Calculated properties

half-Heusler LiMgBi | r²SCAN+rVV10 | shear modulus: 26 GPa | Young's modulus of elasticity: 62 GPa
beta-PdZn in P4/mmm, #123 | rVV10 | density of electronic states g(E) within roughly 0.2 eV on either side of the Fermi level: 0.232 states/eV per atom | mean Fermi velocity ⟨v_F⟩: 10.24 10⁵ m/s | isotropically averaged Drude plasma energy: 6.946 eV | free-carrier plasma energy in the ab plane: 5.957 eV | bare c-axis plasma frequency ω_p,c: 8.588 eV | ⟨ρλ⟩ (orientational average): 11.60 10⁻¹⁶ Ω m²
Ti2B2C in R-3m, #166, compare: mixture | BEEF-vdW | BEEF-vdW formation energy: -0.956 eV per atom | Bayesian error estimate for the energy of formation (BEEF-vdW): 0.108 eV per atom | spread in the energy relative to the mixture of competing phases: 14 meV/atom | proportion of ensemble members predicting it to be more stable than the competing-phase mixture: 32 %
LiNiRuO4 in C2, #5 | r²SCAN+U | atomic volume: 10.4 Å^3/atom
MgSnN2 (magnesium tin nitride) in P4/mmm, #123, no spin | r2SCAN meta-GGA | crystal density: 6.43 g/cm3 | cohesive energy (E_coh): 3.95 eV per atom | D(E_F): 0.087 per eV per atom
Tm2Cd6Zn in P6/mmm, #191 | r2SCAN meta-GGA | formation energy per atom: -0.23 eV per atom
LiIrBe2 in Fm-3m, #225 | r2SCAN meta-GGA | crystal density: 8.81 g/cm3 | cohesive energy (E_coh): 4.47 eV per atom | D(E_F): 0.23 per eV per atom
PtB (platinum monoboride) in P63/mmc, #194 | GGA-PBEsol | crystal density: 15.77 g/cm3 | D(E_F): 0.49 per eV per atom; vs experimental value: density 17.253 g/cm³ (X-ray)